First-principles data

formula & space group & functional & remark & result \\
\hline
aragonite-type AmBO$_{3}$ & - & r²SCAN & - & total magnetic moment per formula unit 0.00 μB \\
Cr$_{3}$Ru$_{4}$Zn & R$\bar{3}$m & PBEsol & another spin order may be lower & net moment per formula unit 3.87 μB \\
Ti$_{2}$Mo$_{2}$Co$_{5}$Ni & P4/mmm & PBE & another spin order may be lower & total spin moment per formula unit 6.18 μB \\
TiTa$_{2}$B$_{4}$ & Immm & r²SCAN & - & total spin moment 0.00 μB per formula unit \\
TiSnO$_{4}$ & P$\bar{4}$2$_{1}$m & r²SCAN & - & net magnetic moment 0.00 μB per formula unit \\
Mn$_{3}$Pt & Pm$\bar{3}$m & HISS & - & magnetic moment 13.47 μB per formula unit \\
BeB$_{2}$C$_{2}$ & Pnma & r²SCAN & - & total spin moment per formula unit 0.00 μB \\
Cs1 Sb4 Ta14 W20 & #123 & r²SCAN & - & net magnetic moment per f.u. 0.00 Bohr magnetons \\
Ag4BeAl2Si3O12 & P-42c & HSE06 & - & magnetic moment per formula unit 0.00 μB \\
NbCr$_{2}$B$_{4}$ & Immm & r²SCAN & - & total magnetic moment 0.00 μB per formula unit \\
alpha-germanium(II) telluride & - & PBEsol & - & net magnetic moment 0.00 μB per formula unit \\
NbPSe$_{3}$ & R$\bar{3}$ & r²SCAN & - & magnetic moment 0.00 μB/formula unit \\
CsRb(BH$_{4}$)$_{2}$ & R$\bar{3}$m & r²SCAN & - & total magnetic moment per formula unit 0.00 μB \\
MgMnOS & Cm & r²SCAN & - & net moment per formula unit 0.00 μB \\
As3Se4 & C2/m & r2SCAN+rVV10 & - & total spin moment 0.00 μB per formula unit \\
Ag$_{5}$Cd$_{8}$ & I$\bar{4}$3m & r2SCAN+rVV10 & - & net magnetic moment 0.00 μB per formula unit \\
Ba$_{4}$Fe$_{3}$ZrO$_{12}$ & Im$\bar{3}$ & r2SCAN+U & - & net moment 12.0 μB/formula unit \\
Cl6 K1 Ti3 & #162 & r2SCAN+rVV10 & - & net magnetic moment per f.u. 0.00 Bohr magnetons \\
copper diarsenate & C2/m & HSEsol & other calculations of this phase find no net moment & total magnetic moment per formula unit 2.00 μB \\
Ti$_{4}$Ag$_{2}$SiC$_{2}$ & P6$_{3}$/mmc & r²SCAN & - & net magnetic moment 0.00 μB per formula unit \\
Rb2LiVI6 & C2/m & r2SCAN+U+rVV10 & - & net moment per formula unit 0.00 μB \\
MAX-phase Ti$_{2}$GaN & - & r²SCAN & - & magnetic moment per formula unit 0.00 μB \\
MnGa$_{12}$ & Im$\bar{3}$ & HSE12s & another spin order may be lower & magnetic moment 3.34 μB per formula unit \\
K$_{2}$YPuO$_{6}$ & Fm$\bar{3}$m & r²SCAN & - & total spin moment 0.00 μB/formula unit \\